Calculated properties

With r²SCAN+rVV10, we obtain for the CsTmSiS4(001) surface (#19) (Cs termination above S) a surface energy per unit area of 0.26 J/m².
Calculations on the Y2RhSe(10-14) surface (#166) with r²SCAN yield a surface energy per unit area of 0.73 J/m².
With HSE12s, we obtain for the Na2Li2SrP2(11-20) surface (#166) (8.8 Å slab) (remark: doubtful: it includes the strain energy of another functional's geometry) a surface energy per unit area of 0.70 J/m².
Calculations on the Ba4Sr4Ca5(101) surface (#87) (5.5 Å slab) with HSE (remark: doubtful: it includes the strain energy of another functional's geometry) yield a surface energy per unit area of 0.38 J/m².
With HSEsol, we obtain for the RuPt5(110) surface (#123) (3.9 Å slab) (remark: doubtful: it includes the strain energy of another functional's geometry) a surface energy per unit area of 2.48 J/m².
Calculations on the BiAuTe(201) surface (#198) with r²SCAN yield a surface energy per unit area of 0.38 J/m².
With r²SCAN+U, we obtain for the β-Mo8O23(001) surface (a half-occupied layer of O termination above MoO, a half-occupied layer of O and 2 O) a surface energy per unit area of 0.56 J/m².
With r²SCAN+rVV10, we obtain for the Nd2BiN(100) surface (#129) (Nd2BiN termination above Nd2BiN) a surface energy per unit area of 1.12 J/m².
With PET-MAD-S 1.6 (machine-learned potential), we obtain for the BaCu2Al(010) surface (#59) (10.4 Å slab) a surface energy per unit area of 1.01 J/m².
With r²SCAN+rVV10, we obtain for the GeSb4Te4(10-10) surface (#164) (a half-occupied layer of GeTe2 termination above Sb2Te) a surface energy per unit area of 0.50 J/m².
Calculations on the TlGeTe2(011) surface (#14) with r²SCAN+rVV10 yield a surface energy per unit area of 0.23 J/m².
Calculations on the MnCo5(101) surface (#123) (9.5 Å slab) with PET-OMat-S (machine-learned potential) yield a surface energy per unit area of 2.54 J/m².
With r²SCAN, we obtain for the Ag8PdGa7O16(201) surface (#12) (remark: may be polar) a surface energy per unit area of 1.04 J/m².
Calculations on the (010) surface of Zr2VCN2 (Imm2) (9.0 Å film) with MACE-MPA-0 (machine-learned potential) yield a surface energy per unit area of 1.55 J/m².
With r²SCAN, we obtain for the Li2RuNbO6(20-25) surface (#146) (remark: may be polar) a surface energy per unit area of 1.27 J/m².
Calculations on the (010) facet of Ga2O3 (gallium oxide) (#9) with r²SCAN yield a surface energy per unit area of 1.20 J/m².